Simulation summary

compound; symmetry; functional; ω_p [eV]; root-mean-square Fermi velocity [×10⁵ m/s]; ρ_0 × λ [×10⁻¹⁶ Ω m²]; min. plasma freq. [eV]; largest principal value of ω_p [eV]; resistivity scaling figure of merit ρλ for the best axis [×10⁻¹⁶ Ω m²]
Sc₂MgPd₄Sn; R3̄m; r2SCAN; 4.24; 5.72; 16.4; 3.59; 4.53; 14.4